Computed values

Within hybrid DFT (HSE06), BeCo2Si (P4/mmm) is found to have a unit-cell volume (Z = 1) of 36.87 Å³.